r2SCAN+rVV10, for the best-conducting or the mean polarisation predicts that hexagonal AlZr4C3 in No. 194 (remark: above a zero of ε1 at 0.97 eV that is too damped to count) has an Epl of the lowest plasmon mode (best-conducting or average polarization) of 16.73 eV.